DFT results

- RbHSeO3 in P-1: HSE06 with spin-orbit coupling valley splitting Δ$_v$ of the valence band edge at the HSE06 level 0.000 meV